| crystal | space group | method | result |
|---|---|---|---|
| tetragonal ordered Li0.5Na0.5GaS2 | I-4 | PBE0 | unit cell volume 347.8 Å³; number of atoms in the cell 16; volume per atom 21.74 Å³ |
| triclinic MoMn4B5 | P-1 | r2SCAN meta-GGA | unit cell volume 179.0 Å³; number of formula units Z 2 |
| hexagonal LaBr3 | - | r2SCAN meta-GGA | unit cell volume 254.1 Å³; number of atoms in the cell 8 |
| ε-MoO3 | - | r2SCAN+D4 | unit cell volume (8 atoms) 100.5 Å³ |